an optimally tuned hybrid (PBE-based, with a spin-orbit correction) gives monoclinic ordered K0.5Na0.5AgCO3 (#8) a calculated excess of the least direct gap over the band gap, by the optimally tuned hybrid of 0.06 eV. an optimally tuned hybrid (PBE-based, with a spin-orbit correction) predicts that InTeF7 (P21) has a calculated excess of the least direct gap over the band gap, by the optimally tuned hybrid of 0.00 eV.